When NaKSe (Pnma, orthorhombic) (at a temperature of 300 K) is calculated with r2SCAN+rVV10, the frequency below which heat is carried in 100 nm grains (50%) is 52 cm-1 and the frequency below which heat is carried in 100 nm grains (90%) is 105 cm-1. When ZnAg2SiTe4 (I-4, tetragonal) is calculated with HSE06 + SOC, the undoped conductivity over relaxation time (900 K) is 0.00078 ×10¹⁸ per Ω m s. We ran r2SCAN+rVV10 on In4S3 (Pnnm, orthorhombic) and found that its elastic constant (C11) is 71.0 GPa, its elastic constant (C12) is 21.7 GPa, its elastic constant (C13) is 21.8 GPa, its elastic constant (C22) is 43.0 GPa, its elastic constant (C23) is 29.3 GPa and its elastic constant (C33) is 74.8 GPa. We ran DFT (r2SCAN) on Al5Mn24 (I-43m, cubic) and found that its magnetic moment is 0.0 μB per atom. When an InCu2O4(101) slab (I41/a, tetragonal) (O termination above InO, from the bulk band edges) is calculated with DFT (r2SCAN), the surface electron affinity is 5.4 eV. We ran r2SCAN with HSE06 band edges on Nb on U's site in PbUO2(SeO3)2 (Pmc21) (remark: further charges may be stable) and found that its zero phonon line (electron capture at charge 0) is 2.28 eV, its relaxation energy (electron capture at charge 0) is 1.15 eV, its mean phonon energy (electron capture at charge 0) is 54 meV, its classical barrier to nonradiative capture (electron capture at charge 0) is 0.28 eV, its emission peak if radiative (electron capture at charge 0) is 1.13 eV and its emission width at 300 K (electron capture at charge 0) is 0.67 eV. We ran PET-MAD-S 1.6 (machine-learned potential) on stannite ZnCu2SiTe4 ([110] axis strained uniaxially by -1.5%) and found that its volume is 26 Å³ per atom. When an Ag8As(100) slab (I4/mmm, tetragonal) (17.3 Å slab) is calculated with DFT (LDA), the density of states within about 0.2 eV of the Fermi level is 0.312 states/eV per atom. We ran DFT (r2SCAN) on NiLaSb2 (P4/nmm, tetragonal) and found that its unscreened plasma energy of free electrons is 3.78 eV, its least unscreened plasma energy over polarisations is 1.70 eV, its lowest plasmon is 14.78 eV, its sunlight absorbed by an opaque piece is 44 %, its daylight through a 10 nm film is 35 % and its width of hyperbolic range is 0.00 eV. When the Pb (001)–C (110) (diamond type) interface is calculated with r2SCAN+rVV10 (remark: this method failed its lab check), the work of separation is 1.70 J/m², the work of adhesion (at most twice the metal's surface energy) is 0.93 J/m² and the contact angle is 0 degrees. Experimentally, Pb on C (graphite) has a work of adhesion of 0.075 J/m² (liquid metal, contact angle). We ran DFT (r2SCAN) on IrRuSrAs2 (I-4m2, tetragonal) and found that its interband ε2 (3 eV) is 11 and its interband ε2 (5 eV) is 7.5. When ordered In0.3Ga0.1Al0.6As0.6Sb0.4 (C2, monoclinic) is calculated with DFT-PBEsol, the energy of mixing from Ga2Al3As3Sb2 and In2Al3As3Sb2 in the I-4m2 structure is 0.231 meV/atom and the hole mass (harmonic mean over directions) is 0.125 m_e. When Ti on Al's site in Al4SiC4 (P63mc) (site 2b at 1/3 2/3 0.08) is calculated with hybrid DFT (HSE06) (remark: further charges may be stable), the transition level above valence band (+1/0) is 1.91 eV and the transition level below conduction band (+1/0) is 0.02 eV. We ran GW (G0W0 from HSE06) on ordered CdS0.5Se0.5 (P-4m2, tetragonal) (+1.5% equibiaxial strain in (110)) and found that its calculated smallest direct gap is 1.909 eV. We ran DFT (r2SCAN) on CaSi on c-BN(110) and found that its interface energy is 3.04 J/m². When GdKTe2 (R-3m, rhombohedral) ([0001] axis strained uniaxially by +1.6%) is calculated with hybrid DFT (HSE06), the lowest optical phonon at the zone centre (negative if imaginary) is 81.00 cm⁻¹. We ran DD-RSH-CAM on the point defect W_{Nb} in cation-ordered rock-salt NbLi3O4 and found that its emission width at 300 K (hole capture at charge 0) is 0.83 eV. When Mg2TaHf (P4/mmm, tetragonal) is calculated with DFT (r2SCAN), the density is 8.458 g/cm³, the mean distance to the nearest neighbour is 2.961 Å, the lattice constant a is 4.188 Å, the lattice constant c is 4.568 Å and the mean distance from the Mg site to its 12 nearest neighbours is 3.053 Å. We ran strained cells' stresses (r2SCAN) on rhombohedral ULu6O12 and found that its longitudinal modulus, as AMSET was given it is 239 GPa. We ran AM05 on AgCu3K2Cs2 (Pmm2, orthorhombic) and found that its formation energy is 0.4 eV per atom. We ran DFT (r2SCAN) on AlPt5Ti4 (P4/mmm, tetragonal) and found that its mean Bader basin volume (Ti) is 9.6 Å³, its mean Bader basin volume (Pt) is 22.0 Å³ and its mean Bader basin volume (Al) is 7.0 Å³. When Cs8As2Te (Immm, orthorhombic) is calculated with r2SCAN+rVV10, the electron density of states mass is 0.36 m_e, the effective density of conduction states at 300 K is 5.4e+18 per cm³, the distance to the next conduction band is 0.83 eV, the hole mass is 2.1 m_e, the hole density of states mass is 3.4 m_e and the effective density of valence states at 300 K is 1.6e+20 per cm³. We ran DFT (r2SCAN) on CrHgTeO6 (C2/c, monoclinic) and found that its field gradient Vzz (Cr) is -5.97 ×10²¹ V/m², its field gradient's asymmetry (Cr) is 0.68, its quadrupole coupling size (Cr) is 21.7 MHz, its highest NQR line (Cr) is 11.6 MHz, its field gradient Vzz (Te) is 6.62 ×10²¹ V/m² and its field gradient's asymmetry (Te) is 0.52. We ran r2SCAN+U+rVV10 on VN2O7 (P1, triclinic) and found that its formation energy is -0.9 eV per atom.